Q: What does PBEsol give for CoRuNiAl (P4/nmm, #129) (1 + 1 superlattice)?
A: The ΔHf is -0.18 eV per atom.

Task: estimate the r²SCAN+U result for RbCrF6 (R-3).
Answer: E_above_hull 0.0 meV per atom and theoretical density 3.49 g cm⁻³

Task: estimate the r2SCAN result for RbAg₃Ca₄F₁₂ (Im3̄, #204).
Answer: number of electrons in occupied 4p states per Rb atom 6.0, Rb 4p-band center vs. VBM (occupied states) -9.15 eV, number of electrons in occupied 4d states per Ag atom 9.9, Ag 4d-band center vs. VBM (occupied states) -1.11 eV, number of electrons in occupied 2p states per F atom 5.8 and F 2p-band center vs. VBM (occupied states) -3.49 eV

Task: estimate the r²SCAN+U and HSE06 result for CsMnP4O12 (P21) (remark: signs depend on the cell's orientation).
Answer: piezoelectric coefficient d34 -7.2 pC/N and piezoelectric coefficient d36 -7.2 pC/N